We ran r²SCAN on Wadsley–Roth Nb₁₂WO₃₃ and found that its centre wavenumber of the strongest Raman band is 577 cm-1, its area percentage of the strongest Raman peak is 9, its Raman scattering efficiency of the most intense mode is 470 ×10⁻⁹ per cm per sr, its total Raman scattering efficiency is 5300 ×10⁻⁹ per cm per sr and its average electronic permittivity ε_el is 5.08.

In experiments on AlN (F-43m), the electronic permittivity is 4.2 (zinc blende). We ran r²SCAN on AlN (F-43m) and found that its centre wavenumber of the strongest Raman band is 664 cm-1, its area percentage of the strongest Raman peak is 100 and its average electronic permittivity ε_el is 4.26.